Computed values

Calculations on Mn3FeCl8 (C2/m) with r²SCAN+U+rVV10 yield a hole mass (at 20° from the normal to the ab plane) of 5.6 m_e and a hole mass (along b) of 8.0 m_e.

With r²SCAN+rVV10, we obtain for C6H5BKN3 (P-1) a hole mass (at 3° from the normal to the ac plane) of 17 m_e and a hole mass (at 6° from c) of 42 m_e.

With r²SCAN+rVV10, we obtain for C10H10Cu3N4O12 (P21/c) a hole mass (along b) of 11 m_e, a hole mass (normal to the bc plane) of 29 m_e and a hole mass (along c) of 33 m_e.

Calculations on LiH2SeI (Pmma) with r²SCAN+rVV10 yield a hole mass (along c) of 0.75 m_e, a hole mass (along a) of 1.0 m_e and a hole mass (along b) of 1.9 m_e.

Calculations on MgAl4S7 (Pmn2_1) with r2SCAN yield a hole mass (along c) of 0.83 m_e, a hole mass (along a) of 7.4 m_e and a hole mass (along b) of 30 m_e.

With r²SCAN+rVV10, we obtain for Ba3Sb2 (R-3c) a hole mass (in the ab plane) of 1.6 m_e and a hole mass (along c) of 1.8 m_e.

Calculations on Li7OF5 (Cmcm) with r2SCAN yield a hole mass (along a) of 0.58 m_e.

Calculations on K2CeDySe4 (P2/m) with r²SCAN+rVV10 yield a hole mass (along b) of 24 m_e.

With r²SCAN+rVV10, we obtain for C16H12N2OS (P-1) a hole mass (at 3° from b) of 10 m_e and a hole mass (at 16° from [10−1]) of 13 m_e.

With r²SCAN+rVV10, we obtain for MgMnSe2 (R3m) a hole mass (in the ab plane) of 0.82 m_e and a hole mass (along c) of 44 m_e.

With r²SCAN+rVV10, we obtain for C11H12OS2 (P-1) a hole mass (at 27° from a) of 5.4 m_e, a hole mass (at 9° from [1−10]) of 7.6 m_e and a hole mass (at 19° from c) of 27 m_e.

With r²SCAN+rVV10, we obtain for Rb6I2BrCl3 (C2/m) a hole mass (along b) of 0.97 m_e and a hole mass (at 6° from the normal to the ab plane) of 39 m_e.

Calculations on Sr2Cr(CO3)F5 (P21/c) with r²SCAN+U yield a hole mass (at 20° from [101]) of 26 m_e.

Calculations on La2OS2 (P2_1/c) with r2SCAN yield a hole mass (at 3° from c) of 0.61 m_e, a hole mass (along b) of 3.5 m_e and a hole mass (at 3° from the normal to the bc plane) of 21 m_e.

Calculations on KNa2AcBr6 (R3) with r²SCAN+rVV10 yield a hole mass (in the ab plane) of 16 m_e and a hole mass (along c) of 13 m_e.

With r2SCAN, we obtain for CuZrF6 (I4/mmm) a hole mass (in the ab plane) of 12 m_e and a hole mass (along c) of 1.1 m_e.

Calculations on CaMgNiF6 (P-31c) with r²SCAN+U yield a hole mass (in the ab plane) of 39 m_e.

Calculations on SbSeCl (Pnma) with r²SCAN+rVV10 yield a hole mass (along b) of 1.1 m_e, a hole mass (along c) of 5.1 m_e and a hole mass (along a) of 6.8 m_e.

With r²SCAN+rVV10, we obtain for Cs4Ho3ErSe8 (R-3m) a hole mass (in the ab plane) of 0.51 m_e and a hole mass (along c) of 3.9 m_e.

With r2SCAN, we obtain for ZnTiO3 (R-3c) a hole mass (in the ab plane) of 1.6 m_e and a hole mass (along c) of 2.7 m_e.

Calculations on Ba7EuIr2O12 (R32) with r2SCAN yield a hole mass (in the ab plane) of 16 m_e and a hole mass (along c) of 15 m_e.

Calculations on AlCl3·6H2O (R-3c) with r²SCAN+rVV10 yield a hole mass (in the ab plane) of 6.7 m_e and a hole mass (along c) of 2.1 m_e.

With r²SCAN+U, we obtain for CoV3O8 (P1) a hole mass (at 3° from the normal to the ac plane) of 3.1 m_e and a hole mass (at 3° from a) of 4.8 m_e.

With r2SCAN, we obtain for GdAl22O34 (P-1) a hole mass (at 4° from a) of 21 m_e.